DFT results

InBN<sub>2</sub> (space group P-4m2, #115); PBEsol (remark: without LO-TO splitting); maximum zone-center phonon frequency (no LO-TO splitting): 881 1/cm